Task: estimate the DFT-r2SCAN result for LaAu₂Ge (P6₃/mmc, No. 194).
Answer: energy width ΔE of the hyperbolic window 0.00 eV and absorptive part ε_2 of the interband dielectric function averaged from 800 to 2500 nm 31

Task: estimate the DFT-r2SCAN result for MgZr4SnC2 (P-6m2).
Answer: energy width ΔE of the hyperbolic window 0.00 eV and absorptive part ε_2 of the interband dielectric function averaged from 800 to 2500 nm 30

Q: What does DFT-r2SCAN give for DyNiGa (Pnma, No. 62)?
A: The energy width ΔE of the hyperbolic window is 0.00 eV and the absorptive part ε_2 of the interband dielectric function averaged from 800 to 2500 nm is 42.

Task: estimate the r²SCAN+rVV10 result for SrCa₂SnN (P4/mmm, No. 123).
Answer: energy width ΔE of the hyperbolic window 0.00 eV and absorptive part ε_2 of the interband dielectric function averaged from 800 to 2500 nm 10

Task: estimate the DFT-r2SCAN result for Mg₄PdSn₃ (P4/mmm, No. 123).
Answer: energy width ΔE of the hyperbolic window 0.00 eV and absorptive part ε_2 of the interband dielectric function averaged from 800 to 2500 nm 49

Task: estimate the DFT-r2SCAN result for CaNi3P2 (C2/m).
Answer: energy width ΔE of the hyperbolic window 0.00 eV and absorptive part ε_2 of the interband dielectric function averaged from 800 to 2500 nm 36

Task: estimate the DFT-r2SCAN result for Ba₂Ag₅In₄ (Fmmm, No. 69).
Answer: energy width ΔE of the hyperbolic window 0.00 eV and absorptive part ε_2 of the interband dielectric function averaged from 800 to 2500 nm 39

Q: What does DFT-r2SCAN give for Ca4IrZn3 (Pmm2)?
A: The energy width ΔE of the hyperbolic window is 0.00 eV and the absorptive part ε_2 of the interband dielectric function averaged from 800 to 2500 nm is 31.